Q: What does BEEF-vdW, on RPBE's structures give for the (001) surface of Na3PdAs3 (C2/m)?
A: The BEEF-vdW adsorption energy of OH is -0.52 eV, the BEEF-vdW adsorption energy of OOH is 2.54 eV and the BEEF-vdW adsorption energy difference (OH minus OOH) is -3.06 eV.